First-principles data

Task: estimate the r²SCAN+rVV10 with HSE06 band edges result for Sb on Se's site in gamma-InSe (space group R3m) (site 3a at 0 0 0.28).
Answer: unpaired electrons (charge 0) 1 and unpaired electrons (charge -1) 0.00

Q: What does r2SCAN give for MnNi$_{8}$Zn$_{3}$N$_{3}$ (space group Pmma)?
A: The density is 8.02 g/cm³, the energy above competing phases is 33 meV/atom, the cohesive energy is 4.15 eV/atom and the states at Fermi level is 0.47 per eV per atom.

Q: What does LDA give for a neutral aluminum antisite on the indium site (site 4 of 4) in In$_{4}$AlPAs$_{4}$ (space group Cm) (30-atom cell, from the pure elements) (remark: doubtful: it includes the strain energy of another functional's geometry)?
A: The formation energy is -0.38 eV.

Task: estimate the r2SCAN result for TlAgBe$_{2}$F$_{6}$ (space group C2/c).
Answer: nearest neighbours (Be–F) 1.52 Å, nearest neighbours (Ag–F) 2.25 Å and nearest neighbours (Tl–F) 2.76 Å